Calculated properties

ZrMgLi₂O₄ [I4̄m2, tetragonal] | r2SCAN | E_form: -2.95 eV atom⁻¹
ordered AgBr₁.₅Cl₀.₅ [Pm, monoclinic] | r2SCAN+rVV10 | E_form: -0.37 eV atom⁻¹
Ag2Zn3Tl3 [R32] | LDA | E_form: 0.23 eV atom⁻¹
C₁₄H₂₄Si₂ [C2/m, monoclinic] | r2SCAN (remark: doubtful: it includes the strain energy of another functional's geometry) | E_form: -0.15 eV atom⁻¹